SnVS2 [R-3m] was studied in r2SCAN meta-GGA, where its compression modulus equals 62 GPa.

Within r2SCAN meta-GGA, MgZrCu2 [Fm-3m] is found to have a compression modulus of 110 GPa.

Ti3Au4 [I4/mmm] was studied in r2SCAN meta-GGA, where its compression modulus equals 160 GPa.

Within r2SCAN meta-GGA, eta-carbide-type Mo3Fe3N is found to have a compression modulus of 227 GPa.

Ba3Ag2Zn2P4 [P-3m1] was studied in r2SCAN+rVV10, where its compression modulus equals 61 GPa.

VMnNiPt [Pmmm] was studied in r2SCAN meta-GGA, where its compression modulus equals 180 GPa.

BaIn8 [I4/mmm] was studied in r2SCAN meta-GGA, where its compression modulus equals 34 GPa.

Hf2Cu2In [P4/mbm] was studied in r2SCAN meta-GGA, where its compression modulus equals 134 GPa.